- PbS₃ (No. 11): AMSET (on r2SCAN's bands) mobility of electrons in the photodiode 17.8 cm²/(V s), mobility of holes in the photodiode 11.1 cm²/(V s)
- InSiSe₃ (No. 162), wavelength: 470, thickness: 400, diameter: 20, bias: 0.8, gap: HSE06, bands: semilocal, shift: -0.28: AMSET (on r2SCAN's bands) (remark: with an input set by hand) mobility of electrons in the photodiode 266.1 cm²/(V s), mobility of holes in the photodiode 15.4 cm²/(V s)